DFT results

BaY(BO₃)₂ [R3̄] | DFT-HSE06 | calculated gap of one spin 7.10 eV
Mg4In3Sn2 [P-1] | DFT-r2SCAN | elastic constant (C44) 14.4 GPa | elastic constant (C55) 14.2 GPa | elastic constant (C66) 16.3 GPa | elastic constant (C14) 2.1 GPa | elastic constant (C15) 1.1 GPa | elastic constant (C16) 0.8 GPa